DFT results

Ga<sub>4</sub>Co<sub>5</sub>Ge (space group No. 123) | r2SCAN+DMFT at 600 K with a fixed double counting | share of the density of states projected onto magnetic ions at the poorer gap edge in dynamical mean-field theory (0 if there is no gap or a wide band sets it): 0.00 % | electronic heat capacity coefficient by DMFT: 32.2 mJ/(mol K²)
GaCr<sub>6</sub>MgLiC<sub>3</sub> (space group No. 156) | PBEsol+DMFT at 600 K with a fixed double counting | share of the density of states projected onto magnetic ions at the poorer gap edge in dynamical mean-field theory (0 if there is no gap or a wide band sets it): 0.00 % | electronic heat capacity coefficient by DMFT: 35 mJ/(mol K²)
Ti3VMo (space group P21/m) | r2SCAN+DMFT at 600 K with a fixed double counting | share of the density of states projected onto magnetic ions at the poorer gap edge in dynamical mean-field theory (0 if there is no gap or a wide band sets it): 0.00 % | electronic heat capacity coefficient by DMFT: 19.65 mJ/(mol K²)
Ga<sub>2</sub>Co<sub>2</sub>Ge (space group No. 164) | r2SCAN+DMFT at 600 K with a fixed double counting | share of the density of states projected onto magnetic ions at the poorer gap edge in dynamical mean-field theory (0 if there is no gap or a wide band sets it): 0.00 % | electronic heat capacity coefficient by DMFT: 9.10 mJ/(mol K²)
V<sub>3</sub>AsTe<sub>3</sub> (space group No. 176) | r2SCAN+DMFT at 600 K with a fixed double counting | share of the density of states projected onto magnetic ions at the poorer gap edge in dynamical mean-field theory (0 if there is no gap or a wide band sets it): 0.00 % | electronic heat capacity coefficient by DMFT: 61.6 mJ/(mol K²)
In<sub>2</sub>NbTi<sub>3</sub>N<sub>2</sub> (space group No. 156) | PBEsol+DMFT at 600 K with a fixed double counting | share of the density of states projected onto magnetic ions at the poorer gap edge in dynamical mean-field theory (0 if there is no gap or a wide band sets it): 0.00 % | electronic heat capacity coefficient by DMFT: 15.60 mJ/(mol K²)
CuAl2-type NiTa<sub>2</sub> | r2SCAN+DMFT at 600 K with a fixed double counting | share of the density of states projected onto magnetic ions at the poorer gap edge in dynamical mean-field theory (0 if there is no gap or a wide band sets it): 0.00 % | electronic heat capacity coefficient by DMFT: 7.11 mJ/(mol K²)
orthorhombic SnTi<sub>3</sub> | PBEsol+DMFT at 600 K with a fixed double counting | share of the density of states projected onto magnetic ions at the poorer gap edge in dynamical mean-field theory (0 if there is no gap or a wide band sets it): 0.00 % | electronic heat capacity coefficient by DMFT: 10.96 mJ/(mol K²)
γ-TiAl (space group P4/mmm) | r2SCAN+DMFT at 600 K with a fixed double counting | share of the density of states projected onto magnetic ions at the poorer gap edge in dynamical mean-field theory (0 if there is no gap or a wide band sets it): 0.00 % | electronic heat capacity coefficient by DMFT: 4.78 mJ/(mol K²)
Ni<sub>6</sub>La<sub>12</sub>Ca (space group No. 204) | r2SCAN+DMFT at 600 K with a fixed double counting | share of the density of states projected onto magnetic ions at the poorer gap edge in dynamical mean-field theory (0 if there is no gap or a wide band sets it): 0.00 % | electronic heat capacity coefficient by DMFT: 59.7 mJ/(mol K²)
CuTi<sub>2</sub>Sb<sub>3</sub> (space group No. 115) | PBEsol+DMFT at 600 K with a fixed double counting | share of the density of states projected onto magnetic ions at the poorer gap edge in dynamical mean-field theory (0 if there is no gap or a wide band sets it): 0.00 % | electronic heat capacity coefficient by DMFT: 15.6 mJ/(mol K²)
Mn3Al4Si2 (space group C2) | PBEsol+DMFT at 600 K with a fixed double counting | share of the density of states projected onto magnetic ions at the poorer gap edge in dynamical mean-field theory (0 if there is no gap or a wide band sets it): 0.00 % | electronic heat capacity coefficient by DMFT: 53.1 mJ/(mol K²)
Al<sub>9</sub>Fe<sub>4</sub> (space group No. 139), double counting: fixed, bands: r2scan, kelvin: 600 | r2SCAN+DMFT at 600 K with a fixed double counting | share of the density of states projected onto magnetic ions at the poorer gap edge in dynamical mean-field theory (0 if there is no gap or a wide band sets it): 0.00 % | electronic heat capacity coefficient by DMFT: 22 mJ/(mol K²)
Ni<sub>4</sub>NbAs<sub>2</sub> (space group No. 136) | PBEsol+DMFT at 600 K with a fixed double counting | share of the density of states projected onto magnetic ions at the poorer gap edge in dynamical mean-field theory (0 if there is no gap or a wide band sets it): 0.00 % | electronic heat capacity coefficient by DMFT: 17.5 mJ/(mol K²)
AlTa<sub>2</sub>C MAX phase | PBEsol+DMFT at 600 K with a fixed double counting | share of the density of states projected onto magnetic ions at the poorer gap edge in dynamical mean-field theory (0 if there is no gap or a wide band sets it): 0.00 % | electronic heat capacity coefficient by DMFT: 3.32 mJ/(mol K²); vs measured: Sommerfeld coefficient 7.08 mJ/(mol K²) (211 MAX phase, low-temperature heat capacity)
Ti4TaC4 (space group C2/m), double counting: fixed, bands: r2scan, kelvin: 600 | r2SCAN+DMFT at 600 K with a fixed double counting | share of the density of states projected onto magnetic ions at the poorer gap edge in dynamical mean-field theory (0 if there is no gap or a wide band sets it): 0.00 % | electronic heat capacity coefficient by DMFT: 6.93 mJ/(mol K²)